DFT results

[r2SCAN+rVV10 with HSE06 band edges] cubic NbAu3Te4 (P-43m, cubic), native Nb interstitial (Nb_i): zero-phonon line energy E_ZPL for capture of a hole by the defect with charge 0 = 0.94 eV, relaxation energy for hole capture in charge state 0 = 0.06 eV, vertical emission energy for radiative hole capture by the 0 state = 0.87 eV, emission bandwidth at 300 K for hole capture by a center of charge 0 = 0.14 eV
[r2SCAN with HSE06 band edges] monoclinic TaGaSrO5 (C2/c, monoclinic), Pm dopant on a Sr site (Pm_Sr) (remark: further charges may be stable): zero-phonon line energy E_ZPL for capture of a hole by the defect with charge 0 = 4.79 eV, relaxation energy for hole capture in charge state 0 = 0.83 eV, average vibrational quantum for hole capture by a center of charge 0 = 87 meV, Huang–Rhys factor (lower bound) for hole capture in the 0 charge state = 9.6, classical activation energy for non-radiative capture of a hole by the defect with charge 0 = 4.69 eV, vertical emission energy for radiative hole capture by the 0 state = 3.96 eV
[r2SCAN with HSE06 band edges] NaZnPO4 (P21/c), Na on Zn's site (remark: further charges may be stable): ZPL energy for electron capture by the 0 charge state = 3.94 eV, Franck–Condon shift for electron capture at charge 0 = 1.34 eV, mean phonon energy ħω for electron capture at q = 0 = 81 meV, lower bound on the Huang–Rhys factor S for electron capture in charge state 0 = 16.6, classical nonradiative multiphonon (NMP) barrier for electron capture in charge state 0 = 1.27 eV, peak photon energy emitted if electron capture by the 0 charge state is radiative = 2.60 eV
[r2SCAN with HSE06 band edges] K-phase YSiO2N (C2/c, monoclinic), N-on-O antisite defect (N_O), at (0.16, 0.48, 0.7), Wyckoff 8f (remark: By its imaginary polar vibration the perfect crystal would distort at 0 K, and these numbers are for the undistorted form): ZPL energy for electron capture by the 0 charge state = 4.32 eV, Franck–Condon shift for electron capture at charge 0 = 1.62 eV, mean phonon energy ħω for electron capture at q = 0 = 60 meV, peak photon energy emitted if electron capture by the 0 charge state is radiative = 2.70 eV, FWHM at 300 K of the luminescence from electron capture by a centre of charge 0 = 0.81 eV
[r2SCAN with HSE06 band edges] trigonal ScAgSe2 (P-3m1, trigonal), Sc-on-Ag antisite defect (Sc_Ag) (remark: further charges may be stable): zero-phonon line energy E_ZPL for capture of a hole by the defect with charge +1 = 1.10 eV, relaxation energy for hole capture in charge state +1 = 0.23 eV, average vibrational quantum for hole capture by a center of charge +1 = 26 meV, Huang–Rhys factor (lower bound) for hole capture in the +1 charge state = 8.7, classical activation energy for non-radiative capture of a hole by the defect with charge +1 = 0.82 eV, vertical emission energy for radiative hole capture by the +1 state = 0.87 eV
[r2SCAN with HSE06 band edges] hexagonal InYO3 (P63cm, hexagonal), native O interstitial (O_i): zero-phonon line energy E_ZPL for capture of a hole by the defect with charge -1 = 2.14 eV, classical activation energy for non-radiative capture of a hole by the defect with charge -1 = 0.02 eV
[r2SCAN with HSE06 band edges] delafossite AgInO2 (R-3m), interstitial In (remark: further charges may be stable): ZPL energy for electron capture by the +2 charge state = 1.11 eV, Franck–Condon shift for electron capture at charge +2 = 0.23 eV, mean phonon energy ħω for electron capture at q = +2 = 42 meV, lower bound on the Huang–Rhys factor S for electron capture in charge state +2 = 5.5, classical nonradiative multiphonon (NMP) barrier for electron capture in charge state +2 = 0.84 eV, peak photon energy emitted if electron capture by the +2 charge state is radiative = 0.88 eV
[r2SCAN with HSE06 band edges] DyBi2O4I (P4/mmm), Dy vacancy: ZPL energy for electron capture by the -2 charge state = 1.67 eV, Franck–Condon shift for electron capture at charge -2 = 0.91 eV, mean phonon energy ħω for electron capture at q = -2 = 37 meV, lower bound on the Huang–Rhys factor S for electron capture in charge state -2 = 24.4, classical nonradiative multiphonon (NMP) barrier for electron capture in charge state -2 = 0.16 eV, peak photon energy emitted if electron capture by the -2 charge state is radiative = 0.75 eV
[r2SCAN with HSE06 band edges] periclase (MgO), interstitial Fe (Fe_i) (remark: further charges may be stable): zero-phonon line energy E_ZPL for capture of a hole by the defect with charge +1 = 3.47 eV, relaxation energy for hole capture in charge state +1 = 1.54 eV, average vibrational quantum for hole capture by a center of charge +1 = 61 meV, Huang–Rhys factor (lower bound) for hole capture in the +1 charge state = 25.2, classical activation energy for non-radiative capture of a hole by the defect with charge +1 = 0.61 eV, vertical emission energy for radiative hole capture by the +1 state = 1.93 eV
[r2SCAN with HSE06 band edges] sulvanite-type VCu3Se4, native Cu interstitial (Cu_i): zero-phonon line energy E_ZPL for capture of a hole by the defect with charge 0 = 1.09 eV, relaxation energy for hole capture in charge state 0 = 0.03 eV, vertical emission energy for radiative hole capture by the 0 state = 1.06 eV, emission bandwidth at 300 K for hole capture by a center of charge 0 = 0.10 eV
[r2SCAN with HSE06 band edges] monoclinic GeTe2O6 (P21/c, monoclinic), interstitial H (H_i): zero-phonon line energy E_ZPL for capture of a hole by the defect with charge 0 = 3.61 eV, relaxation energy for hole capture in charge state 0 = 1.82 eV, vertical emission energy for radiative hole capture by the 0 state = 1.78 eV, emission bandwidth at 300 K for hole capture by a center of charge 0 = 0.79 eV
[r2SCAN+rVV10 with HSE06 band edges] orthorhombic GeP2 (Pbam, orthorhombic), missing Ge atom (v_Ge), Wyckoff position 4h (0.2, 0.77, 0.5) (remark: further charges may be stable): zero-phonon line energy E_ZPL for capture of a hole by the defect with charge -1 = 1.32 eV, relaxation energy for hole capture in charge state -1 = 0.17 eV, average vibrational quantum for hole capture by a center of charge -1 = 31 meV, Huang–Rhys factor (lower bound) for hole capture in the -1 charge state = 5.4, classical activation energy for non-radiative capture of a hole by the defect with charge -1 = 1.99 eV, vertical emission energy for radiative hole capture by the -1 state = 1.15 eV
[r2SCAN+rVV10 with HSE06 band edges] RbSbS2 (P-1), S on Sb's site, site 2i at 0.31 0.42 0.85: ZPL energy for electron capture by the 0 charge state = 1.62 eV, Franck–Condon shift for electron capture at charge 0 = 0.43 eV, mean phonon energy ħω for electron capture at q = 0 = 40 meV, lower bound on the Huang–Rhys factor S for electron capture in charge state 0 = 10.8, classical nonradiative multiphonon (NMP) barrier for electron capture in charge state 0 = 0.82 eV, peak photon energy emitted if electron capture by the 0 charge state is radiative = 1.19 eV
[HSE06] monoclinic Bi2SrO4 (C2/m, monoclinic), missing O atom (v_O), Wyckoff position 4i (0.33, 0, 0.58) (remark: further charges may be stable): zero-phonon line energy E_ZPL for capture of a hole by the defect with charge +1 = 2.24 eV, relaxation energy for hole capture in charge state +1 = 1.80 eV, average vibrational quantum for hole capture by a center of charge +1 = 27 meV, Huang–Rhys factor (lower bound) for hole capture in the +1 charge state = 68.0, classical activation energy for non-radiative capture of a hole by the defect with charge +1 = 0.03 eV
[r2SCAN with HSE06 band edges] B-Nb2O5, interstitial H (H_i) (remark: further charges may be stable): zero-phonon line energy E_ZPL for capture of a hole by the defect with charge 0 = 3.62 eV, relaxation energy for hole capture in charge state 0 = 0.60 eV, average vibrational quantum for hole capture by a center of charge 0 = 92 meV, Huang–Rhys factor (lower bound) for hole capture in the 0 charge state = 6.5, classical activation energy for non-radiative capture of a hole by the defect with charge 0 = 3.81 eV, vertical emission energy for radiative hole capture by the 0 state = 3.02 eV
[r2SCAN with HSE06 band edges] trigonal Sr2BaO3 (P-3m1, trigonal), Ni dopant on a Sr site (Ni_Sr): zero-phonon line energy E_ZPL for capture of a hole by the defect with charge -1 = 3.06 eV, relaxation energy for hole capture in charge state -1 = 1.70 eV, average vibrational quantum for hole capture by a center of charge -1 = 22 meV, Huang–Rhys factor (lower bound) for hole capture in the -1 charge state = 77.0, classical activation energy for non-radiative capture of a hole by the defect with charge -1 = 0.27 eV, vertical emission energy for radiative hole capture by the -1 state = 1.36 eV